Simulation summary

Crystal; Space group; Functional; (s11 + s12) at T = 0 K [1/TPa]; s13(0 K) [1/TPa]; s33(0 K) [1/TPa]
MoMgN2; P63/mmc; r²SCAN; 1.44; -0.22; 1.91